Calculated properties

Task: estimate the r²SCAN+U result for triclinic Ba4Mn4MoO3(PO4)(P2O7)3 (No. 1) (remark: the magnetic order is undecided).
Answer: net moment m per formula unit 9.00 μ_B

Task: estimate the DFT (r2SCAN) result for rhombohedral Zr2MnFe3 (No. 166).
Answer: net moment m per formula unit 7.10 μ_B

Task: estimate the DFT (r2SCAN) result for tetragonal Ba3Nb4O12 (No. 99).
Answer: magnetic moment 0.00 μB/formula unit

Task: estimate the DFT (PBEsol) result for hexagonal Ti5PS4 (No. 187).
Answer: net magnetic moment 0.00 μB per formula unit

Task: estimate the DFT (r2SCAN) result for trigonal Hf7SnO (No. 156).
Answer: net moment m per formula unit 0.00 μ_B

Q: What does DFT (r2SCAN) give for 12H AlON polytypoid (Al6O3N4) (No. 194)?
A: The magnetic moment per formula unit is 0.00 μB.

Q: What does DFT (PBE) give for tetragonal Fe2OSeI2 (No. 99) (remark: another spin order may be lower)?
A: The net moment is 4.35 μB/formula unit.

Task: estimate the DFT (r2SCAN) result for orthorhombic BiReO4 (No. 63) (remark: the magnetic order is undecided).
Answer: total magnetic moment 0.00 μB per formula unit

Q: What does DFT (PBEsol) give for monoclinic V2MnSn3Si3 (No. 5) (remark: another spin order may be lower)?
A: The net magnetic moment is 0.97 μB/formula unit.

Q: What does DFT (PBEsol) give for PtNiCu2 (Pmm2)?
A: The net magnetic moment is 0.22 μB per formula unit.

Task: estimate the DFT (r2SCAN) result for orthorhombic YFe (No. 63).
Answer: net magnetic moment 0.00 μB per formula unit

Task: estimate the DFT (r2SCAN) result for tetragonal Mn2AuSnS4 (No. 121).
Answer: total magnetic moment 0.01 μB per formula unit

Q: What does hybrid DFT (HSE06) give for monoclinic NaPS3 (No. 4)?
A: The magnetic moment is 0.00 μB per formula unit.

Q: What does DFT (r2SCAN) give for tetragonal BaAg2GeS4 (No. 121)?
A: The net moment m per formula unit is 0.00 μ_B.

Task: estimate the DFT-LDA result for CuGeF6 (P-1) (remark: other calculations of this phase find no net moment).
Answer: total spin moment 1.00 μB/formula unit

Q: What does vdW-DF2 give for CuFe2IO6 (R3)?
A: The total spin moment is 0.00 μB per formula unit.

Task: estimate the DFT (r2SCAN) result for monoclinic SnAs2O5 (No. 15).
Answer: net moment m per formula unit 0.00 μ_B

Q: What does DFT (PBEsol) give for tetragonal UPS (No. 139)?
A: The total spin moment is 1.72 μB per formula unit.

Q: What does DFT (r2SCAN) give for Ca9Cd2CoZr12O36 (P1) (remark: the magnetic order is undecided)?
A: The net magnetic moment is 3.0 μB per formula unit.

Q: What does DFT (r2SCAN) give for Cu2ZnSiSeS3 (Cm)?
A: The magnetic moment is 0.00 μB/formula unit.

Task: estimate the DFT (r2SCAN) result for tetragonal ZrMn2Zn3 (No. 123).
Answer: net magnetic moment 0.00 μB per formula unit

Task: estimate the PBE+U result for orthorhombic KCoMnO4 (No. 59) (remark: another spin order may be lower).
Answer: magnetic moment 3.00 μB/formula unit

Q: What does DFT (PBE) give for orthorhombic cobaltous chloride (No. 61)?
A: The magnetic moment is 1.00 μB per formula unit.

Task: estimate the DFT (r2SCAN) result for tetragonal MgZrSb (No. 129).
Answer: magnetic moment 0.00 μB per formula unit

Q: What does DFT (r2SCAN) give for hexagonal Mg2PbN (No. 194)?
A: The total magnetic moment per formula unit is 0.00 μB.

Q: What does DFT (r2SCAN) give for Cu2HfO4 (P-1)?
A: The total magnetic moment is 0.00 μB per formula unit.

Task: estimate the DFT (r2SCAN) result for cubic Tl2Ti2O7 (No. 227).
Answer: magnetic moment per formula unit 0.00 μB

Q: What does r²SCAN+rVV10 give for monoclinic gallium monotelluride?
A: The total magnetic moment is 0.00 μB/formula unit.

Q: What does DFT (PBEsol) give for trigonal MnCoNi (No. 156) (remark: doubtful; another spin order may be lower)?
A: The magnetic moment per formula unit is 1.03 μB.

Task: estimate the DFT (r2SCAN) result for tetragonal ScTiSb (No. 129).
Answer: magnetic moment per formula unit 0.00 μB

Q: What does DFT (r2SCAN) give for hexagonal Y3VC2N2 (No. 194)?
A: The total magnetic moment per formula unit is 0.00 μB.

Task: estimate the DFT (r2SCAN) result for monoclinic PdP2Br2 (No. 14).
Answer: total magnetic moment 0.00 μB per formula unit